crystal  space group  observed  theory  remark  result
tetragonal Mn3Ge  I4/mmm  Mn3Ge (phase not stated): band gap 0 eV (a metal, no gap)  r2SCAN+rVV10  not the ground state  calculated band gap 0.00 eV
RhIrCuSn  F-43m  -  DFT (r2SCAN)  -  interband ε2 (3 eV) 12; interband ε2 (5 eV) 5.5